First-principles data

PBEsol predicts that Al3TaZr4(211) surface (No. 140) has a work function of 3.50 eV. r2SCAN predicts that Ga2Pt3Pd (No. 26) has a resistivity times mean free path along worst axis of 21.8 ×10⁻¹⁶ Ω m². r2SCAN gives PdCaSi3 (No. 107) a shear modulus of 39 GPa and a Young's modulus of 103 GPa. PBEsol+DMFT predicts that VTiO4 (No. 113) has a largest lasting moment of a d shell in the paramagnet of 0.835 μB, a largest instantaneous moment of a d shell of 1.555 μB and a mass enhancement of the quasiparticles of 2.580. TM predicts that Fe2Mn4GeSi (No. 115) (-2.4% (001) biaxial strain) (remark: doubtful) has a net magnetic moment of 0.50 μB per atom. r2SCAN+rVV10 gives Y2O3-Al2O3-HfO2 glass (36.1 mol% HfO2 and 25.4 mol% Al2O3, balance Y2O3) (remark: a learned potential made the glass) a harmonic heat capacity (100 K) of 0.165 J/(g K), a harmonic heat capacity (150 K) of 0.256 J/(g K), a harmonic heat capacity (200 K) of 0.328 J/(g K), a harmonic heat capacity (250 K) of 0.381 J/(g K), a harmonic heat capacity (300 K) of 0.421 J/(g K) and a harmonic heat capacity (400 K) of 0.472 J/(g K). r2SCAN predicts that Mg2AlO5B (No. 55) has a rms displacement at 298 K (B, a) of 0.059 Å, a rms displacement at 298 K (B, b) of 0.059 Å, a rms displacement at 298 K (B, c) of 0.064 Å, a rms displacement at 298 K (O, a) of 0.061 Å, a rms displacement at 298 K (O, b) of 0.062 Å and a rms displacement at 298 K (O, c) of 0.070 Å. r2SCAN predicts that Sn4Ti6Gd(10-11) surface (No. 166) (Gd termination above TiSn) has a work function of 3.07 eV. r2SCAN gives Bi6ZnNa (No. 166) a volume of 33.7 Å³ per atom. PBEsol gives TiAlAuSe4 (No. 82) a formation energy of -0.62 eV per atom. r2SCAN+rVV10 gives the Mössbauer hyperfine parameters of 121Sb in CoBaSb2 (No. 63) a mean isomer shift against InSb of -0.07 mm/s. WC predicts that PbFeRuZr (No. 216) has a density of states within about 0.2 eV of the Fermi level of 0.275 states/eV per atom and a mean Fermi velocity of 2.136 10⁵ m/s. r2SCAN predicts that WLa2O5 (No. 87) has a volume of 15.3 Å³ per atom. a learned potential predicts that amorphous Si57Y33Ta10 oxide has a density of 3.811 g/cm³, a number density of 70.690 atoms/nm³ and a mean coordination of the cations of 4.990. r2SCAN gives CoIrNb (No. 194) (uniaxially strained by +3.6% along [11-20], zero transverse strain) a lowest optical phonon at the zone centre (negative if imaginary) of 80.94 cm⁻¹. HSE06 gives Ag4NaBr5 (No. 139) (+1.6% (001) biaxial strain) a lowest optical phonon at the zone centre (negative if imaginary) of 20.47 cm⁻¹.